BaCr4S7 [P21/c] by r2SCAN => stiffness coefficient c11 119 GPa, stiffness coefficient c12 29.9 GPa, stiffness coefficient c13 26.4 GPa, stiffness coefficient c22 118 GPa, stiffness coefficient c23 42.6 GPa, stiffness coefficient c33 131 GPa
PbSiC [Cm] by r2SCAN+SOC => density of states N(E) averaged over approximately E_F ± 0.2 eV 0.317 states/eV per atom
ZrNiSi [Pnma] by r2SCAN => atomic volume 14.8 A^3/atom
LaCoPN [P4/nmm] by r2SCAN with spin–orbit coupling => spin-only saturation magnetization μ₀M_s 0.11 T
ScZrP2 [R-3m] by PBEsol => lowest optical phonon frequency at Γ (imaginary shown as negative) 181.1 cm-1
FeCo2Si3 [P212121], dilute Cu solute by r2SCAN => Cu solution energy E_sol 0.52 eV, solution enthalpy ΔH_sol of Cu at the solid solubility limit 0.56 eV, lattice volume change per dissolved copper atom 1.7 Å3, enthalpy of solution at saturation relative to that from the pure element 0.04 eV
NbMoTe4 [Amm2], +1.6% uniaxial strain parallel to [100] by rev-vdW-DF2 => density of states N(E) averaged over approximately E_F ± 0.2 eV 0.602 states/eV per atom, strain energy 1.933 meV/atom, uniaxial stress σ (positive in tension) 1.559 GPa
ordered In0.5Al0.5Sb [P-4m2] by LDA => lowest optical phonon frequency at Γ (imaginary shown as negative) 36.65 cm-1